Calculated properties

According to r2SCAN+D4, BiCO2I3 (P4mm) has a unit cell volume of 243.7 Å³ and a number of formula units Z of 1. At the MACE-MPA-0 (machine-learned potential) level, monoclinic Mn2Pt2Ni7 intermetallic (C2/m) shows a unit-cell volume of 269.4 Å³ and a number of atoms in the cell of 22. At the r2SCAN+rVV10 level, Na2CdSe2 (P-4m2) shows a unit cell volume (5 atoms) of 132.1 Å³ and a volume per atom of 26.41 Å³. At the DFT (PBEsol) level, Ra4SO3 (C2/m) shows a conventional cell volume (16 atoms) of 423.1 Å³ and a volume per atom of 26.45 Å³. According to PET-OMat-S (machine-learned potential), MnB4 (Pnnm) has a unit cell volume (Z = 2) of 71.80 Å³ and a volume per atom of 7.180 Å³. At the r2SCAN meta-GGA level, tetragonal V2Re intermetallic (P42/mnm) shows a cell volume (30 atoms) of 423.6 Å³. At the r2SCAN meta-GGA level, orthorhombic In2BAs3 (Imm2) shows a unit cell volume of 273.5 Å³ and a number of atoms in the cell of 12. According to r2SCAN meta-GGA, trigonal iron silicide (Fe2Si) (P-3m1) has a cell volume (Z = 2) of 63.36 Å³ and a volume per atom of 10.56 Å³. According to r2SCAN meta-GGA, AlTi3C2 MAX phase has a unit-cell volume (12 atoms) of 152.0 Å³. According to DFT (PBE), tetragonal LaSrAsTe (P4/mmm) has a volume of the conventional unit cell of 133.3 Å³, a number of atoms in the cell of 4 and a volume per atom of 33.32 Å³. According to r2SCAN meta-GGA, monoclinic yttrium phosphide (Y5P) (C2/m) has a volume of the unit cell (Z = 2) of 374.7 Å³. According to r2SCAN meta-GGA, tetragonal Mg2Sc2La3BaGe4H3 (P4/nmm) has a unit cell volume (Z = 2) of 639.3 Å³. At the r2SCAN+rVV10 level, orthorhombic sodium calcium iodide (NaCaI3) (Pnma) shows a cell volume V of 737.6 Å³, a number of formula units Z of 4 and a volume per atom of 36.88 Å³. According to r2SCAN+rVV10, trigonal barium calcium silver antimonide (BaCaAg2Sb2) (P-3m1) has a cell volume of 167.3 Å³ and a number of formula units Z of 1. According to r2SCAN meta-GGA, tetragonal zinc telluride (ZnTe) (P42/mnm) has a unit cell volume (8 atoms) of 240.7 Å³. At the r2SCAN+D3(BJ) level, rhombohedral Sb4SSe3Te2 (R3m) shows a volume of the unit cell (hexagonal axes) of 849.4 Å³ and a number of formula units Z of 3. According to MS-B86bl, α-PbO2-type GeO2 (Pbcn) has a unit cell volume (Z = 4) of 112.2 Å³. According to DFT (PBE), monoclinic holmium iron gallium carbide (Ho2Fe14Ga3C2) (C2/m) has a unit cell volume of 533.8 Å³ and a number of atoms in the cell of 42. At the r2SCAN meta-GGA level, tetragonal yttrium nickel gallium silicide (Y2Ni4GaSi3) (P-4m2) shows a cell volume V of 149.6 Å³ and a number of formula units Z of 1. At the r2SCAN meta-GGA level, Na2MgZnSbAs (Pmm2) shows a unit cell volume of 144.3 Å³ and a number of formula units Z of 1. At the HSE06 hybrid DFT level, tetragonal Zr3Hf4GeO16 (I-4m2) shows a conventional cell volume (Z = 2) of 522.2 Å³. At the DFT (PBEsol) level, orthorhombic aluminum bismuth selenide (AlBiSe) (Pnma) shows a unit cell volume of 326.0 Å³ and a number of formula units Z of 4. At the DFT (PBEsol) level, tetragonal lanthanum indium germanide (La2InGe) (P4/mmm) shows a conventional cell volume of 107.9 Å³ and a number of formula units Z of 1. At the r2SCAN+rVV10 level, cubic calcium titanium selenide (CaTiSe3) (Pm-3m) shows a unit cell volume (Z = 1) of 121.9 Å³.